Simulation summary

## rhombohedral β-CuSCN
DFT-r2SCAN results
unit cell volume (hexagonal axes, 12 atoms): 203.5 Å³